At the r2SCAN level, KBi2InO6 (R3) shows a ρ_calc of 7.58 g/cm3, a decomposition energy ΔEd (compound minus competing phases) of 32 meV atom⁻¹ and a cohesive energy of 3.88 eV atom⁻¹.
According to PBE, monoclinic CsAuBr₄ (P2₁/c) has a ρ_calc of 4.38 g/cm3, a decomposition energy ΔEd (compound minus competing phases) of -24 meV atom⁻¹ and a cohesive energy of 2.35 eV atom⁻¹.
According to r2SCAN, trigonal ZrAl₃SiC₄ (P3m1) has a ρ_calc of 4.03 g/cm3, a decomposition energy ΔEd (compound minus competing phases) of 91 meV atom⁻¹, a cohesive energy of 6.07 eV atom⁻¹ and a DOS at the Fermi level of 0.11 per eV per atom.
According to r2SCAN, orthorhombic Ra₂OSe (Pmmn) has a ρ_calc of 6.98 g/cm3 and a cohesive energy of 4.44 eV atom⁻¹.
At the r2SCAN level, hexagonal TiMoC₂ (P6₃/mmc) (no spin) shows a ρ_calc of 6.91 g/cm3, a cohesive energy of 7.01 eV atom⁻¹ and a DOS at the Fermi level of 0.081 per eV per atom.
At the PBE level, CeMg2Si2-type BaPd₂As₂ shows a ρ_calc of 7.39 g/cm3, a decomposition energy ΔEd (compound minus competing phases) of 16 meV atom⁻¹, a cohesive energy of 3.82 eV atom⁻¹ and a DOS at the Fermi level of 0.35 per eV per atom.
According to r²SCAN+rVV10, cubic WTc₂Ge (Fm-3m) has a ρ_calc of 13.07 g/cm3, a decomposition energy ΔEd (compound minus competing phases) of -16 meV atom⁻¹, a cohesive energy of 6.55 eV atom⁻¹ and a DOS at the Fermi level of 0.28 per eV per atom.
At the r²SCAN+U level, monoclinic Mn₂FeF₆ (C2/m) shows a ρ_calc of 4.33 g/cm3 and a decomposition energy ΔEd (compound minus competing phases) of 25 meV atom⁻¹.
According to r2SCAN, MnCo2P (Fm-3m) has a ρ_calc of 7.77 g/cm3, a decomposition energy ΔEd (compound minus competing phases) of 149 meV atom⁻¹, a cohesive energy of 4.35 eV atom⁻¹ and a DOS at the Fermi level of 0.23 per eV per atom.
According to r2SCAN, LiPbBr3 (Cmcm) has a ρ_calc of 5.65 g/cm3, a decomposition energy ΔEd (compound minus competing phases) of 1 meV atom⁻¹ and a cohesive energy of 3.01 eV atom⁻¹.
According to r2SCAN, LuAuAl (P-62m) has a ρ_calc of 11.16 g/cm3, a decomposition energy ΔEd (compound minus competing phases) of -82 meV atom⁻¹, a cohesive energy of 4.63 eV atom⁻¹ and a DOS at the Fermi level of 0.48 per eV per atom.
According to r2SCAN, tetragonal LiPt₂Al (I4/mmm) has a ρ_calc of 13.20 g/cm3, a cohesive energy of 5.15 eV atom⁻¹ and a DOS at the Fermi level of 0.17 per eV per atom.
In experiments on CoSi2 (Fm-3m), the density is 4.95 g/cm³ (cubic) and the cohesive energy is 341.1 kcal/mol (latent heat of sublimation). According to r2SCAN, fluorite-type CoSi2 (Fm-3m) has a ρ_calc of 5.09 g/cm3, a decomposition energy ΔEd (compound minus competing phases) of -82 meV atom⁻¹, a cohesive energy of 5.09 eV atom⁻¹ and a DOS at the Fermi level of 0.32 per eV per atom.
According to r2SCAN, RbVF6 (R-3) (no spin) has a ρ_calc of 3.25 g/cm3 and a cohesive energy of 4.41 eV atom⁻¹.
At the r2SCAN level, MgIr5B3 (Imm2) shows a ρ_calc of 14.85 g/cm3, a cohesive energy of 6.47 eV atom⁻¹ and a DOS at the Fermi level of 0.387 per eV per atom.
At the r2SCAN level, trigonal Co₈H (P-3m1) shows a ρ_calc of 9.01 g/cm3, a cohesive energy of 4.42 eV atom⁻¹ and a DOS at the Fermi level of 0.63 per eV per atom.
At the PBE level, Zr2Ta3Os2Ir3 (Immm) shows a ρ_calc of 16.02 g/cm3, a cohesive energy of 8.10 eV atom⁻¹ and a DOS at the Fermi level of 0.78 per eV per atom.
At the r2SCAN level, monoclinic Rb₂CoO₃ (C2/m) shows a ρ_calc of 3.95 g/cm3 and a cohesive energy of 3.91 eV atom⁻¹.
According to r2SCAN, NbRhPb (F-43m) has a ρ_calc of 10.95 g/cm3, a decomposition energy ΔEd (compound minus competing phases) of 41 meV atom⁻¹ and a cohesive energy of 5.14 eV atom⁻¹.
According to r2SCAN, tetragonal LaMnAgGe₂ (I-4m2) has a ρ_calc of 7.27 g/cm3, a cohesive energy of 4.11 eV atom⁻¹ and a DOS at the Fermi level of 0.381 per eV per atom.
At the r²SCAN+rVV10 level, orthorhombic HgICl (I2₁2₁2₁) shows a ρ_calc of 5.87 g/cm3 and a cohesive energy of 1.72 eV atom⁻¹.
At the r2SCAN level, tetragonal Fe₃CoIr₂Si₂ (P-4m2) shows a ρ_calc of 11.26 g/cm3, a decomposition energy ΔEd (compound minus competing phases) of 32 meV atom⁻¹, a cohesive energy of 5.69 eV atom⁻¹ and a DOS at the Fermi level of 0.22 per eV per atom.
According to r²SCAN+U, monoclinic Fe₃CrO₆ (C2) has a ρ_calc of 4.85 g/cm3.
At the r²SCAN+rVV10 level, cubic VFeSb (F-43m) shows a ρ_calc of 7.73 g/cm3, a cohesive energy of 4.35 eV atom⁻¹ and a DOS at the Fermi level of 0.12 per eV per atom.